DFT results

DFT-r2SCAN predicts that LaYSc$_2$Se$_4$ [P2/m] has a color coordinate L* of 68, an a* value of 7, a CIELAB yellow-blue coordinate b* of 46 and a CIELAB chroma C* of 47.
DFT-r2SCAN gives Sc$_4$CO [Imma] a bulk modulus K of 102 GPa.
DFT-r2SCAN predicts that SmDyCF$_2$ [P3m1] (remark: 4f levels left out) has a hull distance of 4 meV/atom and a ρ$_{calc}$ of 7.90 g/cm^3.
HISS gives In$_2$AlAs$_3$ [P3m1] (at the lattice parameters of In$_2$AlSb$_3$) a calculated band-gap energy of 0.0 eV.
DFT-r2SCAN predicts that K2ScCrS4 [P2/m] has an electron occupation of the 3p subshell per potassium atom of 6.0, a VBM-referenced center of mass of the occupied K 3p partial DOS of -13.54 eV, an electron occupation of the 3d subshell per scandium atom of 1.6, an electron occupation of the 3d subshell per chromium atom of 4.6, a VBM-referenced center of mass of the occupied Cr 3d partial DOS of -1.77 eV and an electron occupation of the 3p subshell per sulfur atom of 5.0.
PET-MAD-S 1.6 (machine-learned potential) gives LiZn$_2$GaPb [I-4m2] (remark: doubtful: the cell is unstable against strain in DFT) an elastic constant C$_{11}$ of 31.27 GPa, an elastic constant C$_{12}$ of 56.64 GPa, an elastic constant C$_{13}$ of 32.10 GPa, an elastic constant C$_{33}$ of 91.87 GPa and an elastic constant C$_{44}$ of 6.63 GPa.
DFT-r2SCAN gives Mg2Ag7ZnSb2 [Cmmm] a plasma frequency ω$_p$ of 4.69 eV, an RMS Fermi velocity of 7.27 ×10⁵ m/s, a resistivity–mean free path product (ρλ) of 17.6 ×10⁻¹⁶ Ω m², a plasma frequency along the direction where it is lowest of 4.46 eV, a largest principal value of ω$_p$ of 4.94 eV and a ρ$_{0λ}$ along the best axis of 15.4 ×10⁻¹⁶ Ω m².
r²SCAN+rVV10 gives Ta$_2$RuNi$_5$ [Cmmm] an average DOS within approximately ±0.4 eV of the Fermi level of 0.474 states/eV per atom.
DFT-r2SCAN gives Na$_2$USnS$_4$ [P2/m] a calculated band-gap energy of 0.7 eV.
DFT-r2SCAN gives ZrPdAl$_2$ [Pnma] an average volume per atom of 17 A^3/atom.
DFT-r2SCAN gives SrPdO3 [C2/m] (on the lattice of BaPdO3) a lowest zone-center optical phonon frequency (negative if imaginary) of -92.18 1/cm, a mean electronic dielectric constant ε$_∞$ of 5.145 and a zero-frequency electronic refractive index (directional average) of 2.268.
r²SCAN with HSE06 band edges predicts that Mn replacing Si in BaSi(PO$_4$)$_2$ [C2/m] has a (0/-1) CTL above the VBM of 3.27 eV, a (0/-1) CTL below the CBM of 4.12 eV, a (-1/-2) CTL above the VBM of 4.95 eV and a (-1/-2) CTL below the CBM of 2.45 eV.
HSE06 with spin–orbit coupling gives the GaAs/In$_{0.4375}$Al$_{0.125}$Ga$_{0.4375}$P heterojunction, pseudomorphic on GaAs(110) a conduction-band edge of In$_{0.4375}$Al$_{0.125}$Ga$_{0.4375}$P above that of GaAs of 0.279 eV, a valence-band edge of GaAs above that of In$_{0.4375}$Al$_{0.125}$Ga$_{0.4375}$P of 0.537 eV, a calculated E$_g$(GaAs) of 1.30 eV and a calculated E$_g$(In$_{0.4375}$Al$_{0.125}$Ga$_{0.4375}$P) of 2.12 eV.
r²SCANh predicts that Cd$_{12}$Ge$_{17}$B$_8$O$_{58}$ [P-4] has a formation enthalpy of -1.9 eV/atom.
Boltzmann equation in r²SCAN predicts that PbCd6O8 [Fm-3m] has a wave-like tunneling fraction of the lattice thermal conductivity at 300 K calculated with r2SCAN of 12.05 %, a lattice thermal conductivity anisotropy ratio κ$_{max}$/κ$_{min}$ at 300 K (BTE, r2SCAN) of 1.00, a r2SCAN BTE phonon thermal conductivity κ$_{ph}$ in the direction of poorest heat conduction at 300 K of 3.76 W m⁻¹ K⁻¹, a mean relative phonon linewidth at 300 K (r2SCAN) of 6.3 % and a mean κ$_{lat}$ at T = 300 K obtained by solving the phonon Boltzmann equation with r2SCAN force constants of 3.76 W m⁻¹ K⁻¹.
DFT-r2SCAN gives Sr2Rh4Ge3Sb [P-4m2] a Fermi-level density of states of 0.48 per eV per atom.
SevenNet-0 (machine-learned potential) predicts that a (110) slab of Cs$_2$NaFeCl$_6$ double perovskite (10.9 Å thick film) has an E$_{surf}$ of 0.2 J/m².
DFT-r2SCAN predicts that LiPt(SO$_4$)$_2$ [C2/m] has an E(VB) − E(VB−1) in the spin channel of the valence-band maximum of 0.36 eV.
DFT-r2SCAN gives Ti$_2$P [I4/mmm] a modulus of rigidity (G) of 85.1 GPa, a Young's modulus of 217 GPa, a Poisson's ratio of 0.27, a ρ$_{calc}$ of 4.78 g/cm^3, a bulk modulus (K) of 158 GPa and an A^U of 0.46. Experimentally, Ti2P (phase not stated) has a density of 4.67 g/cm³ (X-ray).
DFT-HSE06 gives YTaN$_2$O [Pmc2$_1$] an average volume per atom of 13 A^3/atom.
DFT-HSE06 gives Ba$_2$DyBiO$_6$ [Fm-3m] (remark: 4f levels left out) a calculated direct band gap of 3.77 eV, a calculated energy gap including spin-orbit interaction of 3.79 eV and a calculated lowest direct bandgap including spin-orbit interaction of 3.79 eV.
DFT-r2SCAN gives Zr2NiIn5 [P42/mnm] a modulus of rigidity (G) of 50.2 GPa, a Young's modulus of 127 GPa, a Poisson's ratio of 0.27, a ρ$_{calc}$ of 7.90 g/cm^3, a bulk modulus (K) of 90.9 GPa and an A^U of 0.17.
r²SCAN+U gives CrV$_3$O$_9$ [C2/c] an electric field gradient (EFG) V$_{zz}$ at chromium nuclei of -0.99 ×10²¹ V/m², an EFG asymmetry parameter η at the Cr site of 0.74, a Cr NQCC (absolute value) of 3.60 MHz and a max. NQR freq. (Cr) of 1.96 MHz.
DFT-HSE06 gives La$_3$Ru$_2$Ga$_3$ [C2/m] (remark: doubtful: it includes the strain energy of another functional's geometry) a formation enthalpy of -0.6 eV/atom.